compound & space group & theory & result \\
\hline
La$_{4}$SrBa$_{2}$O$_{9}$ & No. 146 & r2SCAN & highest zone-centre vibration of the computed cell 609.8 cm⁻¹; energy of mixing from Ba3La4O9 and Sr3La4O9 in the R3 structure -2.205 meV/atom \\
Sn$_{2}$SbAs$_{5}$ & No. 42 & PET-MAD-S 1.6 (machine-learned potential) & highest zone-centre vibration of the computed cell 205.8 cm⁻¹ \\
HgPbSSe & P2/m & MACE-MPA-0 (machine-learned potential) & highest zone-centre vibration of the computed cell 334.8 cm⁻¹ \\